Calculated properties

Fe3Ge in Fm-3m by PBEsol+SOC → total spin moment 5.64 μB per formula unit
Rb2NaFeH6 in P-3m1 by PBEsol (remark: another spin order may be lower) → magnetic moment 1.0 μB per formula unit